DFT results

Crystal & Symmetry & Method & Real permittivity ε′ at 633 nm & Imaginary dielectric function ε2(633 nm) \\
\hline
P3Sc4Se & Cmmm & r2SCAN & 8.5 & 8.4 \\
La2MgSc & P4/mmm & r2SCAN & -10 & 20 \\